Computed values

- Hf₂Bi (I4/mmm): r2SCAN+rVV10 unit cell volume (12 atoms) 275.2 Å³, volume per atom 22.93 Å³
- SiGe₅C₆ (P31m): PET-OMat-S (machine-learned potential) unit cell volume 142.8 Å³, number of formula units Z 1
- BiSc3S6 (P21/m): DFT-HSE06 unit cell volume (20 atoms) 417.0 Å³
- La₃RhSe₂ (I4/mmm): DFT-PBEsol unit cell volume (12 atoms) 322.7 Å³, volume per atom 26.89 Å³
- RbCdP (P6₃/mmc): PBEsol+D3(BJ) unit cell volume 166.4 Å³, number of atoms in the cell 6
- GeSiO₄ (Cmmm): revPBE unit cell volume (12 atoms) 107.6 Å³
- TlVO₂F₂ (P2₁): PBE0 unit cell volume (Z = 2) 204.7 Å³
- TiV3Pd8 (C2/m): DFT-r2SCAN unit cell volume (24 atoms) 344.4 Å³
- β-thulium disilicate: DFT-PBEsol (remark: not the ground state) unit cell volume (Z = 2) 280.1 Å³
- Hf₂W₃Mn (R3̄m): SCAN unit cell volume (hexagonal axes) 298.9 Å³, number of formula units Z 3, volume per atom 16.60 Å³
- MgGeBi₂ (P3m1): r2SCAN+rVV10 unit cell volume (16 atoms) 473.4 Å³
- B2 LaTl: DFT-PBEsol unit cell volume (2 atoms) 60.23 Å³, volume per atom 30.12 Å³
- silver (Im3̄m): r2SCAN+D3(BJ) unit cell volume 34.03 Å³, number of atoms in the cell 2
- thallium niobate (P4mm): DFT-HSE06 unit cell volume 82.83 Å³, number of formula units Z 1
- Sn (Fmmm): rev-vdW-DF2 unit cell volume 110.0 Å³, number of atoms in the cell 4, volume per atom 27.50 Å³
- TiSSe (P21/m): PBE+D3(BJ) unit cell volume 115.9 Å³, number of atoms in the cell 6
- cubic perovskite strontium hafnate: DFT (LDA) unit cell volume 67.14 Å³, number of atoms in the cell 5
- Li5TlCl8 (Cmmm): DFT-r2SCAN unit cell volume (28 atoms) 566.4 Å³
- Ca₆SiGeN₆ (R3): DFT-r2SCAN unit cell volume (hexagonal axes, 42 atoms) 664.6 Å³, volume per atom 15.82 Å³
- HfNbMo₆ (P4/mmm): rev-vdW-DF2 unit cell volume 130.4 Å³, number of formula units Z 1
- BaSrPb₂Se₄ (P2/m): DFT-r2SCAN unit cell volume 253.9 Å³, number of formula units Z 1
- In₂GaN₃ (P3m1): DFT-r2SCAN unit cell volume 170.2 Å³, number of formula units Z 2, volume per atom 14.18 Å³
- Sc₄MgZnGa₂ (P4/mmm): PET-OMat-S (machine-learned potential) unit cell volume 156.8 Å³, number of formula units Z 1
- scandium niobate (Cmmm): AM05 unit cell volume 143.9 Å³, number of atoms in the cell 12
- inverse Heusler Mn₂CoGe: DFT-PBEsol (remark: doubtful) unit cell volume 180.2 Å³, number of formula units Z 4, volume per atom 11.26 Å³
- La₂PtAu (R3m): LDA+SOC unit cell volume (hexagonal axes) 322.1 Å³, number of formula units Z 3
- Ti6GaSi (P-6m2): DFT-PBEsol unit cell volume (Z = 1) 123.3 Å³, volume per atom 15.41 Å³
- CaHfZrIr2 (I-4m2): DFT-r2SCAN unit cell volume (Z = 2) 221.7 Å³, volume per atom 22.17 Å³
- Fe5Tl (P4/mmm): optPBE-vdW unit cell volume 83.02 Å³, number of atoms in the cell 6, volume per atom 13.84 Å³
- Ti₅MoCo₄ (P4/mmm): MACE-MPA-0 (machine-learned potential) unit cell volume 137.3 Å³, number of formula units Z 1
- CsRbLi4I6 (C2/m): DFT-PBE unit cell volume (Z = 2) 897.2 Å³
- Lu₄Si₃GeS₄ (I4̄2m): DFT-r2SCAN unit cell volume 457.6 Å³, number of atoms in the cell 24